ZnSb2O4 in P42/mbc by HSE06 => total spin moment 0.00 μB per formula unit